Computed values

Nb2V2C3 (niobium vanadium carbide) in C2/m was studied in r²SCAN, where its real permittivity ε′ at 633 nm equals 2.0 and its imaginary permittivity ε″ at 633 nm equals 24. Ba2Ag3Zn4In intermetallic in P-4m2 was studied in r²SCAN, where its real permittivity ε′ at 633 nm equals -14 and its imaginary permittivity ε″ at 633 nm equals 14. Within r2SCAN+rVV10, La3SeS2 in P-3m1 is found to have a real permittivity ε′ at 633 nm of -2.8 and an imaginary permittivity ε″ at 633 nm of 2.1. La3Au4Zn4 intermetallic in Immm was studied in r²SCAN, where its real permittivity ε′ at 633 nm equals -8.3 and its imaginary permittivity ε″ at 633 nm equals 13. Within r²SCAN, W2Y2Ge2C in C2/m is found to have a real permittivity ε′ at 633 nm of 6.1 and an imaginary permittivity ε″ at 633 nm of 16. Within r²SCAN, HfRhIrSn intermetallic in F-43m is found to have a real permittivity ε′ at 633 nm of 12 and an imaginary permittivity ε″ at 633 nm of 11. AcPdSbH in P3m1 was studied in r²SCAN, where its real permittivity ε′ at 633 nm equals 1.9 and its imaginary permittivity ε″ at 633 nm equals 3.2. La2RuIn intermetallic in Cmcm was studied in r²SCAN, where its real permittivity ε′ at 633 nm equals 2.2 and its imaginary permittivity ε″ at 633 nm equals 21.